First-principles data

Crystal & Space group & Method & Remark & Magnetic moment per atom [μ_B/atom] \\
\hline
Ca$_{6}$Mg$_{2}$O & Fm-3m, No. 225 & DFT-r2SCAN & - & 0.00 \\
B2 NdCd & - & LDA+U & doubtful: the run may have ended in a false, metastable or unconverged electronic or spin state & 2.09 \\
SrV3O7 & Pnma & r2SCAN+U & - & 0.00 \\
Li$_{2}$BaSnTe$_{4}$ & I-42m, No. 121 & DFT-HSE06 & - & 0.00 \\